DFT results

Ru2SiP (Pmc21) / SevenNet-l3i5 (machine-learned potential) / unit cell volume (8 atoms): 109.9 Å³ / volume per atom: 13.74 Å³
monoclinic yttrium scandium indium nitride YScInN3 (Pm) / MACE-MPA-0 (machine-learned potential) / unit cell volume (Z = 2): 157.2 Å³
orthorhombic silicon diphosphide (Pnma) / DFT (r2SCAN) / volume of the unit cell: 515.8 Å³ / number of formula units Z: 8
tetragonal cesium lead fluoride CsPb2F5 (I4/mmm) / DFT (LDA) / unit cell volume (16 atoms): 281.3 Å³
monoclinic In3AlP3Sb (Cm) / DFT (LDA) / unit cell volume: 407.6 Å³ / number of formula units Z: 2 / volume per atom: 25.47 Å³
Ir3Te8 (R-3) / r²SCAN+rVV10 / conventional cell volume (hexagonal axes, 33 atoms): 807.5 Å³
rhombohedral hafnium tantalum vanadium carbide HfTa2VC3 (R3m) / DFT-PBEsol / cell volume (hexagonal axes, Z = 3): 249.8 Å³ / volume per atom: 11.90 Å³
monoclinic lead germanide Pb3Ge5 (Pm) / DFT (r2SCAN) / unit cell volume: 227.2 Å³ / number of formula units Z: 1
monoclinic Pb2YSbO6 (C2) / DFT (r2SCAN) / cell volume (Z = 6): 869.4 Å³
orthorhombic lanthanum hafnium titanium oxide La2HfTiO7 (Imma) / DFT-PBEsol / conventional cell volume: 583.6 Å³ / number of formula units Z: 4
orthorhombic nickel palladium copper silicide Ni3PdCu8Si4 (Immm) / PET-OMat-S (machine-learned potential) / unit cell volume: 379.3 Å³ / number of atoms in the cell: 32
alpha-cristobalite silicon(IV) oxide / DFT (r2SCAN) / unit cell volume: 171.8 Å³ / number of atoms in the cell: 12
orthorhombic tantalum cobalt boride TaCo2B4 (Immm) / PET-OMat-S (machine-learned potential) / unit cell volume: 119.1 Å³ / number of formula units Z: 2
LuNi2 Laves phase / DFT (r2SCAN) / unit cell volume (24 atoms): 343.4 Å³
tetragonal yttrium zirconium nitride YZrN2 (P4/nmm) / DFT (r2SCAN) / volume of the unit cell (Z = 2): 105.9 Å³
tetragonal Ti2IrAl intermetallic (P4/mmm) / DFT (r2SCAN) / volume of the conventional unit cell (4 atoms): 61.59 Å³
orthorhombic titanium zirconium carbide Ti2ZrC3 (Immm) / PET-OMat-S (machine-learned potential) / volume of the conventional unit cell: 134.5 Å³ / number of atoms in the cell: 12 / volume per atom: 11.21 Å³
orthorhombic Hf2Pb intermetallic (Cmcm) / SG4 / volume of the conventional unit cell (12 atoms): 261.6 Å³
tetragonal PbGeO2 (P4/nmm) / rVV10 / cell volume V: 144.8 Å³ / number of atoms in the cell: 8
HfZrMn2Fe2P4 (C222) / hybrid DFT (HSE06) / volume of the unit cell: 251.1 Å³ / number of formula units Z: 2
rhombohedral Zn2STe (R3m) / PET-OMat-S (machine-learned potential) / cell volume V (hexagonal axes): 297.6 Å³ / number of formula units Z: 3
Al2B2N3P (Amm2) / MACE-MPA-0 (machine-learned potential) / volume of the unit cell: 157.8 Å³ / number of atoms in the cell: 16
triclinic rubidium fluoride RbF4 (P1) / DFT (r2SCAN) / unit cell volume (10 atoms): 179.8 Å³
wolframite-type nickel tungsten oxide / r²SCAN+U+rVV10 / volume of the conventional unit cell: 127.3 Å³ / number of formula units Z: 2
tetragonal magnesium cobalt germanide Mg2Co2Ge (P4/mbm) / DFT-PBEsol / cell volume V: 145.1 Å³ / number of atoms in the cell: 10
rhombohedral BaAuAl2 intermetallic (R3m) / DFT (r2SCAN) / cell volume (hexagonal axes, 12 atoms): 319.4 Å³ / volume per atom: 26.62 Å³
Li2MgGe (F-43m) / PBEsol0 / unit cell volume: 256.9 Å³ / number of formula units Z: 4 / volume per atom: 16.05 Å³
trigonal CdSi20As2 (P-3m1) / DFT (r2SCAN) / unit cell volume: 492.0 Å³ / number of atoms in the cell: 23
tetragonal KNa2PS4 (I-42m) / r²SCAN+rVV10 / unit cell volume: 389.9 Å³ / number of atoms in the cell: 16 / volume per atom: 24.37 Å³
rhombohedral Si5CSn4 (R3m) / GFN1-xTB (tight binding) / unit cell volume (hexagonal axes, Z = 3): 687.5 Å³
orthorhombic tungsten silicide (Fddd) / DFT (r2SCAN) / unit cell volume (72 atoms): 964.1 Å³
hexagonal yttrium iridium boride YIr3B2 (P6/mmm) / r²SCAN+SOC / unit cell volume (6 atoms): 80.18 Å³